Calculated properties

Task: estimate the r2SCAN+rVV10 result for monoclinic Bi3Mn2S7SbSe (Cm, no. 8).
Answer: unit-cell volume (28 atoms) 661.6 Å³ and volume per atom 23.63 Å³